Cu6Pb (R-3m) by DFT-PBEsol => unit-cell volume (hexagonal axes, Z = 3) 287.0 Å³
KAg3ZrS4 (P-43m) by LAK => unit-cell volume (9 atoms) 259.7 Å³
Pt5S4 (P21/c) by DFT-PBEsol => unit-cell volume (Z = 2) 296.5 Å³, volume per atom 16.47 Å³
Ba4RhAsBrCl (P2/m) by WC => unit-cell volume (8 atoms) 270.0 Å³, volume per atom 33.75 Å³
Ti3Co4Ag (C2/m) by PET-OMat-S (machine-learned potential) => unit-cell volume (16 atoms) 211.0 Å³, volume per atom 13.19 Å³
zinc-blende InP by CHGNet 0.3.0 (machine-learned potential) => unit-cell volume 211.5 Å³, number of formula units Z 4, volume per atom 26.43 Å³
ordered In0.5Al0.5P0.5As0.5 (Pmm2) by DFT-PBE => unit-cell volume (4 atoms) 99.35 Å³, volume per atom 24.84 Å³
B2 PdCu by EAM (force field) => unit-cell volume 27.31 Å³, number of atoms in the cell 2